Calculated properties

Y2RhIrAl in Imm2 by r2SCAN → elastic constant (C11) 192 GPa, elastic constant (C12) 103 GPa, elastic constant (C13) 93.7 GPa, elastic constant (C22) 176 GPa, elastic constant (C23) 55.9 GPa, elastic constant (C33) 220 GPa
Ba2Cu2HfS5 in C2/m by r2SCAN → elastic constant (C46) 6.6 GPa
AuRuF6 in R-3 by r2SCAN (remark: elastically unstable) → elastic constant (C11) 25.5 GPa, elastic constant (C12) 18.2 GPa, elastic constant (C13) 18.1 GPa, elastic constant (C33) 26.5 GPa, elastic constant (C44) -1.0 GPa, elastic constant (C14) -0.2 GPa
Sm2Zn(SO4)2(TeO3)2 in P-1 by r2SCAN → elastic constant (C44) 35.9 GPa, elastic constant (C55) 35.4 GPa, elastic constant (C66) 22.2 GPa, elastic constant (C14) 10.2 GPa, elastic constant (C15) -12.1 GPa, elastic constant (C16) 17.8 GPa
Ca2Au3Ga6 in P-62m by r2SCAN → elastic constant (C11) 127 GPa, elastic constant (C12) 62.7 GPa, elastic constant (C13) 53.1 GPa, elastic constant (C33) 93.6 GPa, elastic constant (C44) 26.9 GPa
Na3WN3 in Cc by r2SCAN → elastic constant (C46) 5.1 GPa
NiAlS2 in I212121 by r²SCAN+U and HSE06 → elastic constant (C46) 3.3 GPa
Ca5PdAg4 in P4/mmm by r2SCAN → elastic constant (C11) 68.6 GPa, elastic constant (C12) 30.1 GPa, elastic constant (C13) 34.0 GPa, elastic constant (C33) 61.5 GPa, elastic constant (C44) 21.1 GPa, elastic constant (C66) 20.5 GPa